Calculated properties

* Sr$_{2}$IrPt$_{3}$Si$_{4}$ in P$\bar{4}$m2, No. 115: r2SCAN permittivity at 633 nm (ε1) -6.0, permittivity at 633 nm (ε2) 16
* In2Se3 in R-3c: r²SCAN+rVV10 permittivity at 633 nm (ε1) 13, permittivity at 633 nm (ε2) 2.3